First-principles data

(Nb, F) co-doped WS$_{2}$–30% MoS$_{2}$ (10^20.7 cm⁻³ Nb, 10^18 cm⁻³ F) annealed at 550 °C after growth at 900 °C in 10^−4 bar of hydrogen at anion share 1
functional: VASP (PBEsol with hybrid band edges)
remark: hydrogen from H2 or its compound with the anion, whichever gives it the lower chemical potential
log₁₀ of the hole density in cm⁻³: 20.70
chemical-potential supersaturation: 0.301 eV

GaSb doped to 10^20.21 cm⁻³ with zinc and grown at 700 °C with the anion chemical potential a fraction 0.61 of the way from the anion-poor to the anion-rich limit
functional: HSE (33% exact exchange) defect energies in mass action
log₁₀ of the hole density in cm⁻³: 20.21
base-10 logarithm of the compensating charge per cubic centimeter: 16.86
chemical-potential supersaturation: -0.229 eV

ZnTe doped to 10^15.6 cm⁻³ with lithium and grown at 1000 °C with the anion chemical potential a fraction 0.7 of the way from the anion-poor to the anion-rich limit
functional: our DFT code (r2SCAN)
log₁₀ of the hole density in cm⁻³: 18.94
base-10 logarithm of the compensating charge per cubic centimeter: 12.54
log10 of the solubility limit in cm⁻³: 20.64
chemical-potential supersaturation: -1.49 eV

SnSe doped to 10^16.3 cm⁻³ with sodium and grown at 300 °C with the anion chemical potential a fraction 1 of the way from the anion-poor to the anion-rich limit
functional: VASP (PBEsol)
log₁₀ of the hole density in cm⁻³: 19.51
chemical-potential supersaturation: -0.607 eV

4H-SiC:Sc ([Sc] = 10^17 cm⁻³, growth temperature 1700 °C, anion share 1)
functional: VASP (PBEsol)
log₁₀ of the hole density in cm⁻³: 15.83
acceptor ionization energy: 0.286 eV
chemical-potential supersaturation: 0.424 eV

GaAs doped to 10^19.5 cm⁻³ with beryllium and grown at 480 °C with the anion chemical potential a fraction 0.8 of the way from the anion-poor to the anion-rich limit
functional: VASP (PBEsol)
log₁₀ of the hole density in cm⁻³: 19.50
base-10 logarithm of the compensating charge per cubic centimeter: 12.98
log10 of the solubility limit in cm⁻³: 20.40
chemical-potential supersaturation: -0.350 eV

SnS:Na (30% SnSe, [Na] = 10^18.4 cm⁻³, growth temperature 300 °C, anion share 1)
functional: VASP (PBEsol)
log₁₀ of the hole density in cm⁻³: 19.15
acceptor ionization energy: 0.00142 eV
chemical-potential supersaturation: -0.363 eV

Ge_(1−x)Si_x (x = 35%) co-doped with 10^20.12 cm⁻³ Ga and 10^20 cm⁻³ Sb and grown at 750 °C
functional: VASP (PBEsol with hybrid band edges)
log₁₀ of the hole density in cm⁻³: 19.50
log10 of the solubility limit in cm⁻³: 20.39
chemical-potential supersaturation: -0.0258 eV